Calculated properties

When orthorhombic Ga2Co3Ge2 [Immm] is calculated with GGA-PBEsol, the lowest optical phonon at the zone centre (negative if imaginary) is 95.31 cm⁻¹.

When orthorhombic HfSr2O4 [Pbam] (biaxial ε∥ = -3%, (001) plane) is calculated with GGA-PBEsol, the lowest optical phonon at the zone centre (negative if imaginary) is 59.96 cm⁻¹.

We ran GGA-PBEsol on cubic ZnLi2Au [F-43m] and found that its lowest optical phonon at the zone centre (negative if imaginary) is 135.0 cm⁻¹, its electron-phonon coupling constant λ is 0.450 and its electrons' mean free path at 300 K is 10.21 nm.

We ran GGA-PBEsol on tetragonal InLa2MgN [P4/mmm] and found that its lowest optical phonon at the zone centre (negative if imaginary) is 58.62 cm⁻¹.